Formula, Case, Functional, Migration barrier [eV]
alpha-magnesium sulphate, electron self-trapping, DFT (r2SCAN), 1.33